Calculated properties

With r2SCAN, we obtain for K₂Mg₃O₄ (C2/c) a theoretical Eg of 3.66 eV. Calculations on the (010) surface of IrPdSi2 (Pmc21) (18.2 Å film) with MVS yield a WF of 4.31 eV. Calculations on a cubic cesium hydride (110)/tin selenide (100) (Pnma) stack with r2SCAN+rVV10 yield a work of separation of 0.44 J m⁻², a shortest interfacial contact distance of 1.94 Å and an interfacial dipole shift of -2.05 eV. With r2SCAN+rVV10 with HSE06 band edges, we obtain for a Ta-on-Cd substitution (Ta_Cd) in wurtzite cadmium selenide (P6₃mc) (at the chemical potential limit most favorable to the defect) (remark: further charges may be stable) a defect formation energy of the +3 charge state for EF at the valence band edge of -0.88 eV, a defect formation energy of the +2 charge state for EF at the valence band edge of -0.24 eV and a defect formation energy of the +1 charge state for EF at the valence band edge of 0.80 eV.